DFT results

compound	space group	theory	result
AgIn$_{3}$As$_{2}$Te$_{2}$	P-4m2, #115	Boltzmann equation in r2SCAN+rVV10	ratio of coherence conductivity κ$_{c}$ to total lattice thermal conductivity κ$_{L}$ at 300 K (BTE with the r2SCAN functional) 4.00 %; mean phonon Γ/ω (r2SCAN+vdW, 300 K) 3.5 %
ZnCo2O4	P2/m	Boltzmann equation in r2SCAN	ratio of coherence conductivity κ$_{c}$ to total lattice thermal conductivity κ$_{L}$ at 300 K (BTE with the r2SCAN functional) 3.03 %; max/min LTC anisotropy at 300 K (DFT-r2SCAN + BTE) 4.12; lattice thermal conductivity along the least conductive direction at 300 K (BTE, r2SCAN) 4.14 W/m·K; r2SCAN BTE mode-averaged phonon linewidth normalized by frequency at 300 K 1.93 %; average lattice thermal conductivity at 300 K from the Boltzmann transport equation with r2SCAN 11.27 W/m·K